[HSE06+SOC] Ge/ZnMgSe (75% Zn) interface, (110) orientation, at the in-plane lattice constant of Ge (remark: this method failed a lab check: barrier for electrons): electron barrier from the first layer into the second = 0.119 eV